Crystal  Symmetry  Case  Functional  Result
Be<sub>2</sub>AlF<sub>7</sub>  #12  -  a learned potential, harmonic, on a structure that the potential relaxed and DFT didn't  first phononic band gap edge ratio from a machine-learned interatomic potential (upper/lower, 1 when there is no gap) 1.01; ZPE (MLIP) 82.4 meV per atom; harmonic lattice entropy at 298 K from ML force field phonons 166 J/(mol K)
NiAs-type PtSn  P63/mmc  at 6 GPa  PET-OMAD-S (machine-learned potential)  entropy (298.15 K) 79.12 J/(mol K)